Simulation summary

1. tetragonal WFe4 (space group I4/mmm, no. 139): r²SCAN frequency of the lowest Γ-point optical mode (negative values denote imaginary frequencies) 132.6 cm^-1
2. InGa4PAs4 (space group R3m), +0.75% biaxial strain in the (0001) plane: PET-OMAD-S+D3(BJ) (machine-learned potential) frequency of the lowest Γ-point optical mode (negative values denote imaginary frequencies) 33.43 cm^-1
3. rhombohedral ScGeSbS4 (space group R3m, no. 160): rVV10 frequency of the lowest Γ-point optical mode (negative values denote imaginary frequencies) 40.40 cm^-1
4. tetragonal CuBiOTe (space group P4/nmm, no. 129), -0.75% [100] uniaxial strain: r²SCAN frequency of the lowest Γ-point optical mode (negative values denote imaginary frequencies) 32.46 cm^-1
5. orthorhombic BaMgInGa2 (space group F222, no. 22): PET-OMat-S (machine-learned potential) frequency of the lowest Γ-point optical mode (negative values denote imaginary frequencies) 59.32 cm^-1
6. triclinic AgZn3InS5 (space group P1, no. 1), at 2 gigapascals: PBEsol frequency of the lowest Γ-point optical mode (negative values denote imaginary frequencies) 43.82 cm^-1
7. tetragonal strontium aluminum niobate (space group P4/mmm, no. 123): MACE-MPA-0 (machine-learned potential) frequency of the lowest Γ-point optical mode (negative values denote imaginary frequencies) 55.88 cm^-1
8. Ti8PbGe3 (space group Imm2), at 2.5 GPa: PBEsol frequency of the lowest Γ-point optical mode (negative values denote imaginary frequencies) 91.38 cm^-1
9. hexagonal Hf2GaC (space group P63/mmc, no. 194): HSE06 frequency of the lowest Γ-point optical mode (negative values denote imaginary frequencies) 53.35 cm^-1
10. tetragonal AgHg2GaS4 (space group I-42m, no. 121), +2% biaxial strain parallel to (001): LDA frequency of the lowest Γ-point optical mode (negative values denote imaginary frequencies) 28.18 cm^-1
11. trigonal Nb6CN2 (space group P312, no. 149): PBEsol frequency of the lowest Γ-point optical mode (negative values denote imaginary frequencies) 161.9 cm^-1, 300 K lattice-scattering resistivity in the basal plane 23.47 micro-ohm cm, phonon contribution to the c-axis resistivity at 300 K 19.56 micro-ohm cm, electron-phonon mass enhancement parameter λ 0.285, average distance an electron travels between collisions at 300 K 8.040 nm
12. Ta2V3 (space group Fmmm): HSE06 frequency of the lowest Γ-point optical mode (negative values denote imaginary frequencies) 48.01 cm^-1